First-principles data

r²SCAN+rVV10 with HSE06 band edges predicts that Zn vacancy in MgCdZn2Te4 [I-42m] (remark: further charges may be stable) has a zero phonon line (electron capture at charge -1) of 1.38 eV, a relaxation energy (electron capture at charge -1) of 0.32 eV, a mean phonon energy (electron capture at charge -1) of 17 meV, a lower bound on the Huang Rhys factor (electron capture at charge -1) of 18.8, a classical barrier to nonradiative capture (electron capture at charge -1) of 0.87 eV and an emission peak if radiative (electron capture at charge -1) of 1.06 eV. r²SCAN+rVV10 with HSE06 band edges gives a H monovacancy (V_{H}) in P2N6H10S [P21/c] (at (0.47, 0.23, 0.7) on a 4e lattice site) (remark: further charges may be stable) a zero phonon line (electron capture at charge 0) of 4.27 eV, a relaxation energy (electron capture at charge 0) of 1.31 eV, a mean phonon energy (electron capture at charge 0) of 101 meV, a lower bound on the Huang Rhys factor (electron capture at charge 0) of 12.9, a classical barrier to nonradiative capture (electron capture at charge 0) of 1.68 eV and an emission peak if radiative (electron capture at charge 0) of 2.96 eV. r²SCAN with HSE06 band edges gives an Al monovacancy (V_{Al}) in gallium aluminum phosphide (Ga3AlP4) [I-42m] (remark: further charges may be stable) a zero phonon line (electron capture at charge -1) of 1.47 eV, a relaxation energy (electron capture at charge -1) of 0.16 eV, a mean phonon energy (electron capture at charge -1) of 26 meV, a lower bound on the Huang Rhys factor (electron capture at charge -1) of 6.2, a classical barrier to nonradiative capture (electron capture at charge -1) of 2.71 eV and an emission peak if radiative (electron capture at charge -1) of 1.31 eV. r²SCAN with HSE06 band edges gives N on O's site in Mg2Mo3O8 [P63mc] (site 2b at 1/3 2/3 0.82) a zero phonon line (hole capture at charge -1) of 1.03 eV, a relaxation energy (hole capture at charge -1) of 0.46 eV, a classical barrier to nonradiative capture (hole capture at charge -1) of 0.18 eV and an emission peak if radiative (hole capture at charge -1) of 0.57 eV.